ordered Hf₀.₅Zr₁.₅PbAs [P3̄m1] (P3̄m1-type order, 0% pairs of dissimilar atoms) was studied in PET-OMat-S (machine-learned potential), where its energy relative to the ordered P3m1 structure equals 1.527 meV per atom.